optPBE-vdW predicts that SiSe2O6 (P21/c) has a unit-cell volume of 239.9 Å³ and a number of atoms in the cell of 18.
PET-OMat-S (machine-learned potential) gives MnGa2S2Se2 (P1) a unit-cell volume (Z = 1) of 168.3 Å³ and a volume per atom of 24.04 Å³.
DFT-PBE gives TiNbAl6 (C2/m) a unit-cell volume of 255.4 Å³ and a number of atoms in the cell of 16.
DFT-PBEsol predicts that Sn4SSeTe2 (P4mm) has a unit-cell volume of 225.5 Å³ and a number of formula units Z of 1.